First-principles data

According to r2SCAN+U+rVV10, trigonal Cs₂NaCrBr₆ (cesium sodium chromium bromide) [P3̄m1, #164] has a net moment of 0.00 μB/atom.
At the HSE06 level, double perovskite Sr₂CrSbO₆ [C2/m, #12] shows a net moment of 0.30 μB/atom.
According to r2SCAN+U, rhombohedral CuAl₃O₆ (copper aluminum oxide) [R3̄, #148] (remark: the magnetic order is undecided) has a net moment of 0.20 μB/atom.
According to r2SCAN, hexagonal MgCd₄O₅ (magnesium cadmium oxide) [P6̄m2, #187] has a net moment of 0.00 μB/atom.